{"formula": "Be₄B", "sg": "P4/nmm", "xc": "r2SCAN", "energy of formation [eV/atom]": 0.0, "experimental value": "formation enthalpy -18.8 kcal/mol, or -0.163 eV/atom (298 K)"}
{"formula": "MgZrCu₂", "sg": "P6₃/mmc", "xc": "r2SCAN", "field gradient Vzz (Mg) [×10²¹ V/m²]": 2.51, "field gradient's asymmetry (Mg)": 0.00, "quadrupole coupling size (Mg) [MHz]": 12.1, "highest NQR line (Mg) [MHz]": 3.62, "field gradient Vzz (Zr) [×10²¹ V/m²]": -4.12, "field gradient's asymmetry (Zr)": 0.00}
{"formula": "NaPO₃NH₃", "sg": "P6₃", "case": "F_O, Δμ from equilibrium with the host's decomposition products", "xc": "r2SCAN with HSE06 band edges", "formation energy with Fermi level at valence band top (charge +1) [eV]": -2.54, "formation energy with Fermi level at valence band top (charge 0) [eV]": 2.44, "formation energy with Fermi level at valence band top (charge -1) [eV]": 6.71}
{"formula": "ordered Mg₀.₅Cd₀.₅Se", "sg": "R3m", "case": "Vac_Mg, at the chemical potential limit most favorable to the defect", "xc": "r2SCAN+rVV10 with HSE06 band edges", "formation energy with Fermi level at valence band top (charge +3) [eV]": 1.90, "formation energy with Fermi level at valence band top (charge +2) [eV]": 1.47, "formation energy with Fermi level at valence band top (charge +1) [eV]": 2.49, "formation energy with Fermi level at valence band top (charge 0) [eV]": 2.76, "formation energy with Fermi level at valence band top (charge -1) [eV]": 2.93, "formation energy with Fermi level at valence band top (charge -2) [eV]": 4.28}
{"formula": "BaCaMg", "sg": "I4mm", "xc": "r2SCAN", "energy of formation [eV/atom]": 0.0}
{"formula": "hureaulite-type Co₅(HPO₄)₂(PO₄)₂·4H₂O", "xc": "r2SCAN+U", "energy above hull [meV/atom]": 0.0, "density [g/cm³]": 3.49}
{"formula": "defect chalcopyrite CdGa₂Te₄", "sg": "I4̄", "xc": "HSE06+SOC", "undoped conductivity over relaxation time (900 K) [×10¹⁸ per Ω m s]": 0.00014}
{"formula": "Ca₂Zn₄AlGa₃", "sg": "C222", "xc": "HSEsol", "computed band gap [eV]": 0.0}